Simulation summary

r2SCAN+U run on KCoF4 [Cmcm, orthorhombic] finished: hole effective mass along a = 3.0 m₀, m_h* along c = 3.7 m₀
r2SCAN meta-GGA run on Sr2La4Mg2RuO12 [I4/mmm, tetragonal] finished: paramagnetic Curie–Weiss temperature = 209 K
r2SCAN meta-GGA run on Cu14AuSn [Amm2, orthorhombic] finished: plasma frequency = 6.55 eV, square root of the mean-square Fermi velocity = 8.14 ×10⁵ m/s, bulk resistivity × electron mean free path = 9.97 ×10⁻¹⁶ Ω m², smallest principal plasma frequency = 6.42 eV, largest intraband plasma frequency = 6.62 eV, product of bulk resistivity and mean free path (ρ_0λ) along the optimal axis = 9.77 ×10⁻¹⁶ Ω m²
HLE17 run on BeCu2SnTe4 [I-4, tetragonal] finished: theoretical electronic band gap = 0.34 eV
HSE06 hybrid DFT run on Pr2SmN3 [P-3m1] (remark: 4f levels left out) finished: theoretical electronic band gap = 0.56 eV
r2SCAN+U run on Na2Ni2FeO6 [C2/m] finished: electron effective mass along [010] = 8.3 m₀, electron effective mass along a direction 6° from [100] = 12 m₀
r2SCAN meta-GGA run on ScZr2Al [I4/mmm] finished: 450 nm reflectance = 58 %, 550 nm reflectance = 58 %, 633 nm reflectance = 61 %, 650 nm reflectance = 60 %
r2SCAN meta-GGA run on MnSc2Se2S2(110) surface [Imma, orthorhombic] finished: surface energy σ = 0.58 J m⁻²